We ran DFT-r2SCAN on MgNi₃In₂ (space group P6/mmm) and found that its unit cell volume is 100.0 Å³ and its number of atoms in the cell is 6.
We ran PET-OMAD-S (machine-learned potential) on Co₂NiSi₆ (space group I4/mmm) and found that its unit cell volume is 226.7 Å³, its number of formula units Z is 2 and its volume per atom is 12.59 Å³.
We ran DFT (LDA) on B2 NiAl (space group Pm3̄m) and found that its unit cell volume is 22.49 Å³ and its number of atoms in the cell is 2.
We ran SevenNet-l3i5 (machine-learned potential) on ScTiAl₂O₆ (space group R3) and found that its unit cell volume (hexagonal axes, 30 atoms) is 295.7 Å³ and its volume per atom is 9.855 Å³.